Computed values

Bi2Cu2O2TeS (P4mm, no. 99), negative charge carriers (e⁻)
functional: r2SCAN + spin-orbit coupling
remark: The undoped crystal's own electrons and holes change the coefficient by 10 μV/K or more up to 10¹⁹ per cm³ at 300 K, up to 10²⁰ at 600 K and up to 10²⁰ at 900 K, and the second set's often at heavier doping and lower temperature too. Those values, of which some even have their sign reversed, hang on the gap, and on giving electrons and holes the same relaxation time. r2SCAN usually makes a gap too narrow. HSE06 gives these bands a gap of 0.27 eV
highest power factor over relaxation time (300 K): 7.0 ×10¹⁰ W/(m K² s)
highest power factor over relaxation time (600 K): 22 ×10¹⁰ W/(m K² s)
highest power factor over relaxation time (900 K): 40 ×10¹⁰ W/(m K² s)

baddeleyite-type scandium oxide fluoride, negative charge carriers (e⁻)
functional: r2SCAN + spin-orbit coupling
highest power factor over relaxation time (300 K): 16 ×10¹⁰ W/(m K² s)
highest power factor over relaxation time (600 K): 29 ×10¹⁰ W/(m K² s)
highest power factor over relaxation time (900 K): 32 ×10¹⁰ W/(m K² s)

tetragonal indium sulphide, holes in the valence band
functional: HSE06 + spin-orbit coupling
highest power factor over relaxation time (300 K): 9.6 ×10¹⁰ W/(m K² s)
highest power factor over relaxation time (600 K): 12 ×10¹⁰ W/(m K² s)
highest power factor over relaxation time (900 K): 13 ×10¹⁰ W/(m K² s)

strontium calcium magnesium selenide (Sr2CaMgSe4) (P2/m, no. 10), negative charge carriers (e⁻)
functional: r2SCAN + spin-orbit coupling
highest power factor over relaxation time (with a coefficient of at least 100 microvolt per K, 300 K): 8.9 ×10¹⁰ W/(m K² s)

niobium sulfide (Nb2S9) (P-1, no. 2), holes in the valence band
functional: r2SCAN + spin-orbit coupling
remark: The undoped crystal's own electrons and holes change the coefficient by 10 μV/K or more up to 10¹⁸ per cm³ at 900 K, and the second set's often at heavier doping and lower temperature too. Those values hang on the gap, and on giving electrons and holes the same relaxation time. r2SCAN usually makes a gap too narrow. HSE06 gives these bands a gap of 2.04 eV
highest power factor over relaxation time (300 K): 4.5 ×10¹⁰ W/(m K² s)
highest power factor over relaxation time (600 K): 4.3 ×10¹⁰ W/(m K² s)
highest power factor over relaxation time (900 K): 4.3 ×10¹⁰ W/(m K² s)

La2O2(O2) (C2/m), holes
functional: HSE06 + spin-orbit coupling
highest power factor over relaxation time (300 K): 21 ×10¹⁰ W/(m K² s)
highest power factor over relaxation time (600 K): 43 ×10¹⁰ W/(m K² s)
highest power factor over relaxation time (900 K): 49 ×10¹⁰ W/(m K² s)

rhodium tungsten oxide (Rh2WO6) (P4_2/mnm, no. 136), holes in the valence band
functional: r2SCAN + spin-orbit coupling
remark: The undoped crystal's own electrons and holes change the coefficient by 10 μV/K or more up to 10²⁰ per cm³ at 300 K, up to 10²¹ at 600 K and up to 10²¹ at 900 K, and the second set's often at heavier doping and lower temperature too. Those values, of which some even have their sign reversed, hang on the gap, and on giving electrons and holes the same relaxation time. r2SCAN usually makes a gap too narrow. HSE06 gives these bands a gap of 1.21 eV
highest power factor over relaxation time (300 K): 24 ×10¹⁰ W/(m K² s)
highest power factor over relaxation time (600 K): 27 ×10¹⁰ W/(m K² s)
highest power factor over relaxation time (900 K): 11 ×10¹⁰ W/(m K² s)

tristrontium tungstate (P2_1/c, no. 14), negative charge carriers (e⁻)
functional: r2SCAN + spin-orbit coupling
highest power factor over relaxation time (300 K): 9.5 ×10¹⁰ W/(m K² s)
highest power factor over relaxation time (600 K): 23 ×10¹⁰ W/(m K² s)
highest power factor over relaxation time (900 K): 29 ×10¹⁰ W/(m K² s)

calcium tungsten oxide (Ca2WO5) (C2, no. 5), negative charge carriers (e⁻)
functional: HSE06 + spin-orbit coupling
highest power factor over relaxation time (300 K): 8.0 ×10¹⁰ W/(m K² s)
highest power factor over relaxation time (600 K): 14 ×10¹⁰ W/(m K² s)
highest power factor over relaxation time (900 K): 15 ×10¹⁰ W/(m K² s)

Ca4BiNTe (Cmcm), electrons
functional: HSE06 + spin-orbit coupling
highest power factor over relaxation time (with a coefficient of at least 100 microvolt per K, 600 K): 7.3 ×10¹⁰ W/(m K² s)
highest power factor over relaxation time (with a coefficient of at least 100 microvolt per K, 900 K): 13 ×10¹⁰ W/(m K² s)

silver cadmium gallium oxide (AgCd2GaO4) (I-42m, no. 121), negative charge carriers (e⁻)
functional: r2SCAN + spin-orbit coupling
remark: The undoped crystal's own electrons and holes change the coefficient by 10 μV/K or more up to 10¹⁹ per cm³ at 300 K, up to 10¹⁹ at 600 K and up to 10²⁰ at 900 K, and the second set's often at heavier doping and lower temperature too. Those values hang on the overlap, and on giving electrons and holes the same relaxation time. r2SCAN can close a real gap. HSE06 gives these bands a gap of 1.07 eV
highest power factor over relaxation time (300 K): 1.0 ×10¹⁰ W/(m K² s)
highest power factor over relaxation time (600 K): 3.2 ×10¹⁰ W/(m K² s)
highest power factor over relaxation time (900 K): 6.5 ×10¹⁰ W/(m K² s)

chalcopyrite zinc silicon diarsenide, holes in the valence band
functional: r2SCAN + spin-orbit coupling
highest power factor over relaxation time (300 K): 9.5 ×10¹⁰ W/(m K² s)
highest power factor over relaxation time (600 K): 34 ×10¹⁰ W/(m K² s)
highest power factor over relaxation time (900 K): 65 ×10¹⁰ W/(m K² s)

Sr3As2 (Pnma), holes
functional: r2SCAN + spin-orbit coupling
remark: The undoped crystal's own electrons and holes change the coefficient by 10 μV/K or more up to 10¹⁸ per cm³ at 900 K, and the second set's often at heavier doping and lower temperature too. Those values hang on the gap, and on giving electrons and holes the same relaxation time. r2SCAN usually makes a gap too narrow
highest power factor over relaxation time (300 K): 4.8 ×10¹⁰ W/(m K² s)
highest power factor over relaxation time (600 K): 12 ×10¹⁰ W/(m K² s)
highest power factor over relaxation time (900 K): 16 ×10¹⁰ W/(m K² s)

NASICON-type KSn2(PO4)3, negative charge carriers (e⁻)
functional: HSE06 + spin-orbit coupling
highest power factor over relaxation time (300 K): 3.0 ×10¹⁰ W/(m K² s)
highest power factor over relaxation time (600 K): 8.2 ×10¹⁰ W/(m K² s)
highest power factor over relaxation time (900 K): 15 ×10¹⁰ W/(m K² s)

TiGe2O6 (C2/c, no. 15), holes in the valence band
functional: r2SCAN + spin-orbit coupling
highest power factor over relaxation time (300 K): 12 ×10¹⁰ W/(m K² s)
highest power factor over relaxation time (600 K): 18 ×10¹⁰ W/(m K² s)
highest power factor over relaxation time (900 K): 19 ×10¹⁰ W/(m K² s)

IrAl3 intermetallic (P6_3/mmc, no. 194), negative charge carriers (e⁻)
functional: HSE06 + spin-orbit coupling
highest power factor over relaxation time (300 K): 0.31 ×10¹⁰ W/(m K² s)
highest power factor over relaxation time (600 K): 0.97 ×10¹⁰ W/(m K² s)
highest power factor over relaxation time (900 K): 1.4 ×10¹⁰ W/(m K² s)